Calculated properties

When Li2NdAgBi in P4/nmm is calculated with r2SCAN, the resistivity at 300 K of a square wire 8 nm wide in r2SCAN is 49.8 μΩ cm.